Calculations on BaSrInNbO6 (space group F-43m) with r2SCAN yield a maximum clamped-ion Pockels coefficient of 0.08 pm/V and a refr. index of 2.095.